Computed values

When the (10-11) surface of intermetallic MnBe2 [P6_3/mmc] (MnBe termination above Be) is calculated with r2SCAN, the work function is 4.6 eV.